Computed values

Formula & Space group & Theory & Remark & Energy relative to the composition-weighted average of ZnTe and MgTe in their F-43m forms [meV/atom] \\
\hline
MgZn3Te4 & P-43m, no. 215 & hybrid DFT (HSE06) & doubtful: it includes the strain energy of another functional's geometry & 9.870 \\